Compound	Space group	Method	Result
RuPS	#14	r²SCAN	one-dimensional r.m.s. amplitude of vibration of ruthenium atoms at 0 K 0.029 angstrom; one-dimensional r.m.s. amplitude of vibration of phosphorus atoms at 0 K 0.042 angstrom; one-dimensional r.m.s. amplitude of vibration of sulfur atoms at 0 K 0.041 angstrom
SrCuScTe2Se	#63	r2SCAN+rVV10	one-dimensional r.m.s. amplitude of vibration of strontium atoms at 0 K 0.046 angstrom; one-dimensional r.m.s. amplitude of vibration of copper atoms at 0 K 0.053 angstrom; one-dimensional r.m.s. amplitude of vibration of scandium atoms at 0 K 0.050 angstrom; one-dimensional r.m.s. amplitude of vibration of tellurium atoms at 0 K 0.038 angstrom; one-dimensional r.m.s. amplitude of vibration of selenium atoms at 0 K 0.042 angstrom
Na2[B(OH)4]Cl	#129	r²SCAN	one-dimensional r.m.s. amplitude of vibration of sodium atoms at 0 K 0.068 angstrom; one-dimensional r.m.s. amplitude of vibration of hydrogen atoms at 0 K 0.139 angstrom; one-dimensional r.m.s. amplitude of vibration of boron atoms at 0 K 0.058 angstrom; one-dimensional r.m.s. amplitude of vibration of oxygen atoms at 0 K 0.066 angstrom; one-dimensional r.m.s. amplitude of vibration of chlorine atoms at 0 K 0.060 angstrom
Rb3AuSi4	#59	r²SCAN	one-dimensional r.m.s. amplitude of vibration of rubidium atoms at 0 K 0.060 angstrom; one-dimensional r.m.s. amplitude of vibration of gold atoms at 0 K 0.040 angstrom; one-dimensional r.m.s. amplitude of vibration of silicon atoms at 0 K 0.060 angstrom